1. melilite-type Na2LiBe2F7: r2SCAN (remark: without LO-TO splitting) highest phonon wavenumber at q = 0 (without LO–TO splitting) 929 cm-1
2. CdAt2 (R-3m), at 1.5 GPa: optB88-vdW (remark: without LO-TO splitting) highest phonon wavenumber at q = 0 (without LO–TO splitting) 124 cm-1
3. Sr2BiScO6 (P21/c): r2SCAN (remark: without LO-TO splitting) highest phonon wavenumber at q = 0 (without LO–TO splitting) 695 cm-1
4. Pt3AuAl8 (Pm-3m): LDA (remark: without LO-TO splitting) highest phonon wavenumber at q = 0 (without LO–TO splitting) 335 cm-1
5. Ge5SSe2Te2 (R3m): PBEsol (remark: without LO-TO splitting) highest phonon wavenumber at q = 0 (without LO–TO splitting) 227 cm-1
6. Ag3NbSe3Te (R3m): r2SCAN (remark: without LO-TO splitting) highest phonon wavenumber at q = 0 (without LO–TO splitting) 285 cm-1
7. Zr(HPO4)2 (I41cd): r2SCAN (remark: without LO-TO splitting) highest phonon wavenumber at q = 0 (without LO–TO splitting) 3633 cm-1
8. hexagonal vanadium diboride, -2.4% biaxial strain in the (0001) plane, other dimensions held: PET-OMat-S (machine-learned potential) (remark: without LO-TO splitting) highest phonon wavenumber at q = 0 (without LO–TO splitting) 1008 cm-1